Simulation summary

RuMo$_2$Se$_4$ [P$\bar{1}$] was studied in GLLB-SC, where its calculated band gap in GLLB-SC equals 0.61 eV. Experimentally, RuMo2Se4 (Chevrel phase, R-3) has a band gap of 1.3 eV.